Simulation summary

| compound | symmetry | functional | highest vibration at Γ, with the longitudinal shift [cm⁻¹] |
|---|---|---|---|
| NiMgP2O7 | C2, monoclinic | r2SCAN+U, with HSE06's ε∞ | 1242 |